MACE-MPA-0 (machine-learned potential) run on Ta-Cu compound TaCu (space group P-6m2) finished: volume of the unit cell = 30.46 Å³, number of formula units Z = 1
PET-OMAD-S+D3(BJ) (machine-learned potential) run on zinc mercury oxide ZnHgO2 (space group R-3m) finished: volume of the unit cell (hexagonal axes) = 155.8 Å³, number of formula units Z = 3
MACE-MPA-0 (machine-learned potential) run on RuNi3SiGe3 (space group Pm) finished: volume of the unit cell (8 atoms) = 109.7 Å³, volume per atom = 13.71 Å³
MACE-MPA-0 (machine-learned potential) run on Zr-Pt-Ni compound ZrPtNi4 (space group F-43m) finished: volume of the unit cell = 316.1 Å³, number of atoms in the cell = 24
DFT (PBEsol) run on calcium cobalt nickel arsenide CaCoNiAs2 (space group I-4m2) finished: volume of the unit cell = 159.3 Å³, number of atoms in the cell = 10
r2SCAN meta-GGA run on Ni-Pt-Al compound Ni3PtAl4 (space group P4/mmm) finished: volume of the unit cell (Z = 1) = 99.36 Å³, volume per atom = 12.42 Å³
r2SCAN meta-GGA run on ruthenium tantalum oxide RuTaO4 (space group Cmmm) finished: volume of the unit cell = 135.6 Å³, number of formula units Z = 2, volume per atom = 11.30 Å³
r2SCAN+U run on lithium cobalt tin oxide Li4CoSnO6 (space group C2) finished: volume of the unit cell = 215.8 Å³, number of atoms in the cell = 24, volume per atom = 8.990 Å³